DFT results

PBEsol+DMFT gives TiW2CrN2 [P4mm] an electronic specific heat coefficient of 4.578 mJ/(mol K²).

r²SCAN predicts that LaCuO3 [R-3c] has a theoretical density at a temperature of 300 K of 7.15 g/cc, a static bulk modulus B0 of 175 GPa, a bulk modulus of elasticity at 0 K of 170 GPa, a bulk modulus of elasticity at 300 K of 166 GPa, a Cp(300 K) of 104.5 J/(mol K) and a specific heat (300 K) of 0.417 kJ/(kg K).

r²SCAN gives Mn2FeRh [#119] an E_hull of 98 meV atom⁻¹, an E_coh of 4.34 eV/atom, a N(EF) of 0.46 per eV per atom, a bare Sommerfeld coefficient of 4.36 mJ/(mol K²) and a density of 8.24 g/cc.

GGA-PBEsol gives Ru3Pt [#221] an average linear thermal expansion coefficient at 300 K of 7.311 ppm/K, a Gruneisen gamma at 300 K of 2.508, a constant-pressure heat capacity at 300 K of 98.72 J/(mol K) and an entropy (298.15 K) of 127.68 J/(mol K).

PBEsol+DMFT predicts that PdSnSb2 [#65] has an electronic specific heat coefficient of 5.364 mJ/(mol K²).

r²SCAN gives ScRhCuSi2 [#119] an E_hull of 46 meV atom⁻¹, an E_coh of 5.30 eV/atom, a N(EF) of 0.60 per eV per atom, a bare Sommerfeld coefficient of 7.15 mJ/(mol K²) and a density of 5.94 g/cc.

r²SCAN predicts that Sr3AgSn3 [#12] has an E_hull of 3 meV atom⁻¹, an E_coh of 3.28 eV/atom, a N(EF) of 0.26 per eV per atom, a bare Sommerfeld coefficient of 4.34 mJ/(mol K²), a density of 5.44 g/cc and a DFT+SOC formation energy of -0.701 eV/atom.

PBEsol+DMFT predicts that Fe6GeGa [P-6m2] has an electronic specific heat coefficient of 204.64 mJ/(mol K²).